[r2SCAN+rVV10] K2TcBr4Cl2 in C2/m: energy above hull = 2 meV/atom, cohesive energy = 3.31 eV/atom, density = 3.66 g/cm³